Simulation summary

- Hf3GeN (space group Cmcm), (1 3 0) facet: RPBE adsorption energy of N by RPBE -2.26 eV
- Al2NiCo (space group P4/mmm), (1 0 2) facet: RPBE adsorption energy of N by RPBE 0.02 eV